Compound & Symmetry & Theory & Conventional cell volume [Å³] & Number of atoms in the cell \\
\hline
Ga4Sb3P & P-43m, No. 215 & PET-MAD-S 1.6 (machine-learned potential) & 212.3 & 8 \\